We ran HSE06 + spin-orbit coupling on negative charge carriers (e⁻) in La₃NOS₂ (C2/m) and found that its 900 K Seebeck coefficient when doped to 1e+18 carriers per cubic centimeter is -683 μV K⁻¹, its 900 K Seebeck coefficient when doped to 1e+19 carriers per cubic centimeter is -485 μV K⁻¹, its 900 K Seebeck coefficient when doped to 1e+20 carriers per cubic centimeter is -290 μV K⁻¹ and its 900 K Seebeck coefficient when doped to 1e+21 carriers per cubic centimeter is -121 μV K⁻¹.

When hole carriers in GaO₆Sc₃ (R-3) is calculated with HSE06 + spin-orbit coupling, the 900 K Seebeck coefficient when doped to 1e+18 carriers per cubic centimeter is 857 μV K⁻¹, the 900 K Seebeck coefficient when doped to 1e+19 carriers per cubic centimeter is 658 μV K⁻¹, the 900 K Seebeck coefficient when doped to 1e+20 carriers per cubic centimeter is 460 μV K⁻¹ and the 900 K Seebeck coefficient when doped to 1e+21 carriers per cubic centimeter is 263 μV K⁻¹.

We ran HSE06 + spin-orbit coupling on negative charge carriers (e⁻) in AlGaS₃ (Cc) and found that its 900 K Seebeck coefficient when doped to 1e+18 carriers per cubic centimeter is -651 μV K⁻¹, its 900 K Seebeck coefficient when doped to 1e+19 carriers per cubic centimeter is -456 μV K⁻¹, its 900 K Seebeck coefficient when doped to 1e+20 carriers per cubic centimeter is -283 μV K⁻¹ and its 900 K Seebeck coefficient when doped to 1e+21 carriers per cubic centimeter is -153 μV K⁻¹.

When negative charge carriers (e⁻) in AsO₂ (Pnma) is calculated with r²SCAN + spin-orbit coupling, the 900 K Seebeck coefficient when doped to 1e+18 carriers per cubic centimeter is -719 μV K⁻¹, the 900 K Seebeck coefficient when doped to 1e+19 carriers per cubic centimeter is -520 μV K⁻¹, the 900 K Seebeck coefficient when doped to 1e+20 carriers per cubic centimeter is -324 μV K⁻¹ and the 900 K Seebeck coefficient when doped to 1e+21 carriers per cubic centimeter is -139 μV K⁻¹.

When negative charge carriers (e⁻) in S₃Zr (Cmcm) is calculated with r²SCAN + spin-orbit coupling, the 900 K Seebeck coefficient when doped to 1e+18 carriers per cubic centimeter is -648 μV K⁻¹, the 900 K Seebeck coefficient when doped to 1e+19 carriers per cubic centimeter is -456 μV K⁻¹, the 900 K Seebeck coefficient when doped to 1e+20 carriers per cubic centimeter is -263 μV K⁻¹ and the 900 K Seebeck coefficient when doped to 1e+21 carriers per cubic centimeter is -119 μV K⁻¹.

When hole carriers in BiLuO₂ (R-3m) is calculated with r²SCAN + spin-orbit coupling (remark: The undoped crystal's own electrons and holes change the coefficient by 10 μV/K or more up to 10²¹ per cm³ at 300 K, up to 10²¹ at 600 K and up to 10²¹ at 900 K, and the second set's often at heavier doping and lower temperature too. Those values, of which some even have their sign reversed, hang on the overlap, and on giving electrons and holes the same relaxation time. r2SCAN can close a real gap. HSE06 gives these bands no gap), the 900 K Seebeck coefficient when doped to 1e+18 carriers per cubic centimeter is -2 μV K⁻¹, the 900 K Seebeck coefficient when doped to 1e+19 carriers per cubic centimeter is -2 μV K⁻¹, the 900 K Seebeck coefficient when doped to 1e+20 carriers per cubic centimeter is -2 μV K⁻¹ and the 900 K Seebeck coefficient when doped to 1e+21 carriers per cubic centimeter is -3 μV K⁻¹.

When hole carriers in ordered GeTe₀.₅Se₀.₅ (Pm) is calculated with HSE06 + spin-orbit coupling, the 900 K Seebeck coefficient when doped to 1e+18 carriers per cubic centimeter is 67 μV K⁻¹, the 900 K Seebeck coefficient when doped to 1e+19 carriers per cubic centimeter is 155 μV K⁻¹, the 900 K Seebeck coefficient when doped to 1e+20 carriers per cubic centimeter is 211 μV K⁻¹ and the 900 K Seebeck coefficient when doped to 1e+21 carriers per cubic centimeter is 94 μV K⁻¹.

When hole carriers in Cu₂Se₄SiSr (I222) is calculated with HSE06 + spin-orbit coupling, the 900 K Seebeck coefficient when doped to 1e+18 carriers per cubic centimeter is 526 μV K⁻¹, the 900 K Seebeck coefficient when doped to 1e+19 carriers per cubic centimeter is 330 μV K⁻¹ and the 900 K Seebeck coefficient when doped to 1e+20 carriers per cubic centimeter is 151 μV K⁻¹.

When negative charge carriers (e⁻) in In₃Rh (P4₂/mnm) is calculated with HSE06 + spin-orbit coupling, the 900 K Seebeck coefficient when doped to 1e+18 carriers per cubic centimeter is -10 μV K⁻¹, the 900 K Seebeck coefficient when doped to 1e+19 carriers per cubic centimeter is -10 μV K⁻¹, the 900 K Seebeck coefficient when doped to 1e+20 carriers per cubic centimeter is -10 μV K⁻¹ and the 900 K Seebeck coefficient when doped to 1e+21 carriers per cubic centimeter is -13 μV K⁻¹.

We ran r²SCAN + spin-orbit coupling on negative charge carriers (e⁻) in BaO₄Se (Pnma) and found that its 900 K Seebeck coefficient when doped to 1e+18 carriers per cubic centimeter is -566 μV K⁻¹, its 900 K Seebeck coefficient when doped to 1e+19 carriers per cubic centimeter is -369 μV K⁻¹, its 900 K Seebeck coefficient when doped to 1e+20 carriers per cubic centimeter is -183 μV K⁻¹ and its 900 K Seebeck coefficient when doped to 1e+21 carriers per cubic centimeter is -57 μV K⁻¹.

When negative charge carriers (e⁻) in AlHf₂Pt₂Sb (I-42d) is calculated with r²SCAN + spin-orbit coupling (remark: The undoped crystal's own electrons and holes change the coefficient by 10 μV/K or more up to 10¹⁸ per cm³ at 900 K, and the second set's often at heavier doping and lower temperature too. Those values hang on the gap, and on giving electrons and holes the same relaxation time. HSE06 gives these bands a gap of 1.24 eV), the 900 K Seebeck coefficient when doped to 1e+18 carriers per cubic centimeter is -576 μV K⁻¹, the 900 K Seebeck coefficient when doped to 1e+19 carriers per cubic centimeter is -511 μV K⁻¹, the 900 K Seebeck coefficient when doped to 1e+20 carriers per cubic centimeter is -319 μV K⁻¹ and the 900 K Seebeck coefficient when doped to 1e+21 carriers per cubic centimeter is -147 μV K⁻¹.

When negative charge carriers (e⁻) in ordered AgInTe₁.₅Se₀.₅ (C2) is calculated with r²SCAN + spin-orbit coupling (remark: The undoped crystal's own electrons and holes change the coefficient by 10 μV/K or more up to 10¹⁸ per cm³ at 900 K, and the second set's often at heavier doping and lower temperature too. Those values hang on the gap, and on giving electrons and holes the same relaxation time. r2SCAN usually makes a gap too narrow. HSE06 gives these bands a gap of 0.79 eV), the 900 K Seebeck coefficient when doped to 1e+18 carriers per cubic centimeter is -203 μV K⁻¹ and the 900 K Seebeck coefficient when doped to 1e+19 carriers per cubic centimeter is -147 μV K⁻¹.